Compound & Symmetry & System & Functional & Remark & Result \\
\hline
cubic LaB$_{6}$ (111) grown on tetragonal InGaAs$_{2}$ (100) [zincblende (110)] & - & - & r²SCAN+rVV10 & - & minimum atom–atom distance between film and substrate 2.07 Å; interface dipole barrier -0.75 eV \\
ZnIn$_{2}$Se$_{3}$S & P1 & - & r²SCAN+rVV10 & - & hull distance 10 meV/atom; atomisation energy per atom 3.35 eV atom⁻¹; density 5.14 g cm⁻³ \\
V$_{7}$Ru & I4/mmm & - & r2SCAN & - & V–V nearest-neighbor distance 2.54 Å; d$_{NN}$(V–Ru) 2.58 Å \\
SrGeO2S & Cmcm & - & r2SCAN & - & average Bader volume of Sr 18.1 Å³; average Bader volume of Ge 8.2 Å³; average Bader volume of O 15.3 Å³; average Bader volume of S 32.5 Å³ \\
Mn$_{3}$Fe & P2$_{1}$/m & - & r2SCAN & - & theoretical E$_{g}$ 0.0 eV \\
Ba$_{6}$Ag$_{2}$In & Immm & - & r2SCAN & - & stiffness coefficient c$_{44}$ 9.6 GPa; stiffness coefficient c$_{55}$ 8.1 GPa; stiffness coefficient c$_{66}$ 8.8 GPa \\
PbSnS3 & Pnma & holes & HSE06+SOC & - & Seebeck coefficient at 600 K and a carrier concentration of 1e+18 cm⁻³ 597 μV K⁻¹; Seebeck coefficient at 600 K and a carrier concentration of 1e+19 cm⁻³ 399 μV K⁻¹; Seebeck coefficient at 600 K and a carrier concentration of 1e+20 cm⁻³ 205 μV K⁻¹; Seebeck coefficient at 600 K and a carrier concentration of 1e+21 cm⁻³ 42 μV K⁻¹ \\
AgGaTeSe & Cc & n-type conduction & r²SCAN+SOC & The undoped crystal's own electrons and holes change the coefficient by 10 μV/K or more up to 10¹⁸ per cm³ at 900 K, and the second set's often at heavier doping and lower temperature too. Those values hang on the gap, and on giving electrons and holes the same relaxation time. r2SCAN usually makes a gap too narrow. HSE06 gives these bands a gap of 1.20 eV & peak thermoelectric power factor per relaxation time at 300 K 1.1 ×10¹⁰ W/(m K² s); peak thermoelectric power factor per relaxation time at 600 K 3.1 ×10¹⁰ W/(m K² s); peak thermoelectric power factor per relaxation time at 900 K 5.7 ×10¹⁰ W/(m K² s) \\
NaLaO$_{2}$ & I4$_{1}$/amd & - & r2SCAN & - & total magnetic moment per atom 0.0 μ_B/atom \\
MnCoIrSn & F$\bar{4}$3m & - & r2SCAN & - & Mn-projected spin moment magnitude from a calculation with spin-orbit coupling 3.67 Bohr magnetons; Co-projected spin moment magnitude from a calculation with spin-orbit coupling 1.48 Bohr magnetons; Ir-projected spin moment magnitude from a calculation with spin-orbit coupling 0.18 Bohr magnetons; total spin mag. moment incl. SO coupling 5.11 μB per formula unit \\
cubic FeCo (110) grown on tetragonal AlInAs$_{2}$ (100) [zincblende (110)] & - & - & r²SCAN+rVV10 & - & minimum atom–atom distance between film and substrate 2.36 Å; interface dipole barrier 0.57 eV \\
LaGa$_{3}$(BO$_{3}$)$_{4}$ & R32 & - & r2SCAN & signs depend on the cell's orientation & d$_{11}$ 9.5 pC/N; d$_{14}$ -11.2 pC/N \\
W$_{2}$SeTe$_{3}$ & Pmc2$_{1}$ & - & r²SCAN+SOC & - & theoretical smallest direct gap 0.851 eV \\
RbTl$_{2}$MnCl$_{6}$ & P2$_{1}$/c & - & r²SCAN+U+rVV10 & - & total magnetic moment per atom 0.4 μ_B/atom \\
Ti2Zn & Cmcm & - & r2SCAN & - & ħω_p (intraband, unscreened) 2.15 eV; minimum unscreened plasma energy over polarizations 1.46 eV; energy of the lowest plasmon mode 14.86 eV; solar absorptance α$_{s}$ (opaque) 41 %; visible light transmission (VLT) through a 10 nm film 17 %; width of the hyperbolic frequency range 0.00 eV \\
Ti$_{3}$SnO$_{7}$ & P2$_{1}$/m & p-type carriers & HSE06+SOC & - & Seebeck coefficient at 300 K and a carrier concentration of 1e+18 cm⁻³ 707 μV K⁻¹; Seebeck coefficient at 300 K and a carrier concentration of 1e+19 cm⁻³ 509 μV K⁻¹; Seebeck coefficient at 300 K and a carrier concentration of 1e+20 cm⁻³ 311 μV K⁻¹; Seebeck coefficient at 300 K and a carrier concentration of 1e+21 cm⁻³ 122 μV K⁻¹ \\
Fe$_{2}$Pd$_{4}$Cu$_{3}$ & C2/m & - & r2SCAN & - & n(Fe 3d) per atom summed over filled states 6.4; normalized first moment of the occupied Fe 3d projected density of states about E$_{F}$ -3.75 eV; n(Pd 4d) per atom summed over filled states 9.4; normalized first moment of the occupied Pd 4d projected density of states about E$_{F}$ -3.30 eV; n(Cu 3d) per atom summed over filled states 9.8; normalized first moment of the occupied Cu 3d projected density of states about E$_{F}$ -2.67 eV \\
BiInSe$_{2}$ & C2/m & - & r²SCAN+rVV10 & - & interband ε$_{2}$ at 3 eV 13; interband ε$_{2}$ at 5 eV 7.2 \\
Ti$_{3}$NbAl$_{2}$ (10$\bar{1}$0) surface & P$\bar{3}$m1 & - & r2SCAN & - & surface energy σ 2.3 J m-2 \\
V2PtGa & P4/mmm & - & r2SCAN & - & ρλ figure of merit for basal-plane transport 6.305 10⁻¹⁶ Ω m²; ρ × λ parallel to the c axis 10.91 10⁻¹⁶ Ω m² \\
Ti$_{2}$Nb$_{2}$Te & P4/nmm & - & r²SCAN+rVV10 & - & formation enthalpy -0.3 eV atom⁻¹ \\
TiNb$_{2}$Sn & P4$_{2}$/mmc & - & r²SCAN+SOC & - & orbital contribution to the Nb magnetic moment with spins oriented along the c axis -0.003 Bohr magnetons; μ$_{orb}$ of Nb (spins ∥ a) -0.001 Bohr magnetons \\
MnTiO$_{4}$ & Cmmm & - & derived from displacements and Berry phases for the dielectric response (r²SCAN) & - & lowest polar phonon frequency 123 cm^-1 \\
CaIr$_{2}$Ge$_{2}$ & P4/nmm & - & r2SCAN & - & 400–700 nm absorption cross section per volume of a sphere in water in the small-particle limit 21 μm²/μm³; 700–1350 nm absorption cross section per volume of a sphere in water in the small-particle limit 5.5 μm²/μm³ \\
Ba$_{3}$Th$_{2}$ZrAs$_{6}$ & C2/m & - & r²SCAN+rVV10 & - & abs(C$_{Q}$) for Zr 0.789 MHz; maximum zirconium nuclear quadrupole resonance (NQR) frequency 0.235 MHz \\
K$_{2}$HgTeSe & P2$_{1}$/m & - & r²SCAN+rVV10 & - & volume per atom 35 Å³ per atom \\
PtAu & R$\bar{3}$m & - & PET-OMAD-S (machine-learned potential) & - & lowest optical-branch frequency at the BZ center (negative for an imaginary mode) 69.16 cm^-1 \\
ZrV$_{4}$Mn$_{5}$ & P4/mmm & - & r²SCAN+SOC & - & magnetic anisotropy energy density 0.24 MJ/m³; magnetic anisotropy energy (MAE) 0.025 meV per magnetic atom; magnetic anisotropy field H$_{K}$ 2.0 T; magnetic hardness parameter κ 1.79; BH_max limit 19 kJ/m³; spin magnetization μ₀M 0.31 T \\
C$_{13}$H$_{8}$Br$_{3}$NO & P$\bar{1}$ & - & r²SCAN+rVV10 & - & oxygen electric field gradient (V$_{zz}$) 13.4 ×10²¹ V/m²; electric field gradient asymmetry η at the oxygen nucleus 0.33; abs(C$_{Q}$) for O 8.26 MHz; maximum oxygen nuclear quadrupole resonance (NQR) frequency 2.43 MHz; nitrogen electric field gradient (V$_{zz}$) -7.71 ×10²¹ V/m²; electric field gradient asymmetry η at the nitrogen nucleus 0.01 \\
Na2RuH6 & Cmcm & - & r2SCAN & - & hull distance 67 meV/atom; atomisation energy per atom 2.70 eV atom⁻¹; density 3.26 g cm⁻³ \\
In$_{2}$TeSe & P$\bar{6}$m2 & p-type carriers & HSE06+SOC & - & Seebeck coefficient at 900 K and a carrier concentration of 1e+18 cm⁻³ 276 μV K⁻¹; Seebeck coefficient at 900 K and a carrier concentration of 1e+19 cm⁻³ 327 μV K⁻¹; Seebeck coefficient at 900 K and a carrier concentration of 1e+20 cm⁻³ 152 μV K⁻¹ \\
HfPd$_{6}$Ga & P4/mmm & - & r2SCAN & - & hafnium electric field gradient (V$_{zz}$) -6.74 ×10²¹ V/m²; electric field gradient asymmetry η at the hafnium nucleus 0.00; abs(C$_{Q}$) for Hf 549 MHz; maximum hafnium nuclear quadrupole resonance (NQR) frequency 118 MHz; gallium electric field gradient (V$_{zz}$) 0.76 ×10²¹ V/m²; electric field gradient asymmetry η at the gallium nucleus 0.00 \\